MACE-MPA-0 (machine-learned potential) predicts that otavite (CdCO3) (R-3c) has a cell volume (hexagonal axes, 30 atoms) of 359.4 Å³.

r2SCAN+rVV10 gives cubic AgScIrPt (F-43m, No. 216) a unit-cell volume of 259.4 Å³ and a number of atoms in the cell of 16.